DFT results

At the PBEsol level, AuScSe2 (space group P3m1) shows a unit cell volume (Z = 1) of 98.42 Å³.
At the vdW-DF-cx level, NNbTi (space group P4/nmm) shows a unit-cell volume of 75.67 Å³, a number of atoms in the cell of 6 and a volume per atom of 12.61 Å³.
At the r²SCAN+rVV10 level, AsCsMn (space group P4/nmm) shows a unit cell volume of 169.1 Å³ and a number of formula units Z of 2.
According to r²SCAN, Ni5PdTe8 (space group F-43m) has a volume of the unit cell (Z = 4) of 1250 Å³ and a volume per atom of 22.33 Å³.